Simulation summary

Q: What does r2SCAN+rVV10 give for CuBi (space group Pmma)?
A: The calculated band gap with spin-orbit coupling is 0.00 eV.
Experimentally, CuBi (phase not stated) has a band gap of 0 eV (a metal, no gap).

Q: What does r2SCAN + spin-orbit coupling give for electrons in InAlSeS2 (space group Cmc21)?
A: The Seebeck coefficient at 900 K (doping 1e+18 per cm³) is -572 μV/K, the Seebeck coefficient at 900 K (doping 1e+19 per cm³) is -378 μV/K, the Seebeck coefficient at 900 K (doping 1e+20 per cm³) is -216 μV/K and the Seebeck coefficient at 900 K (doping 1e+21 per cm³) is -112 μV/K.

Task: estimate the r2SCAN+rVV10 result for the GaAsO₄(0001)/WS₂(0001) interface.
Answer: work of separation 0.30 J/m² and shortest distance across 2.81 Å

Task: estimate the DFT (PBEsol) result for ZrAuIn (space group P63/mmc).
Answer: lowest optical phonon at the zone centre (negative if imaginary) 38.61 cm⁻¹, resistivity from phonons at 300 K (in the basal plane) 34.38 μΩ cm, resistivity from phonons at 300 K (along c) 38.97 μΩ cm, electron-phonon coupling constant λ 0.402 and electrons' mean free path at 300 K 6.618 nm

Q: What does r2SCAN+rVV10 give for the FeSe₂(001)/GaSe(0001) (P6₃/mmc) interface?
A: The work of separation is 0.26 J/m², the shortest distance across is 3.41 Å and the interface dipole is 0.13 eV.

Task: estimate the HSE06+BSE result for CBr3F3Ge (space group C2/m) (at 4 GPa).
Answer: binding energy of the lowest direct exciton 1.341 eV, energy of the lowest bright exciton 3.596 eV and refractive index at 589 nm with excitons 1.932

Task: estimate the r2SCAN+rVV10 result for Ba₂CuSb₂ (space group C2/m).
Answer: electrons per atom (filled shells, Sb 5p) 4.5 and band centre from the Fermi level (filled shells, Sb 5p) -2.38 eV

Task: estimate the r2SCAN meta-GGA result for V13Fe2 (space group P-1).
Answer: states at the Fermi level per eV per atom of its element (V 3d) 0.90 and states at the Fermi level per eV per atom of its element (Fe 3d) 0.39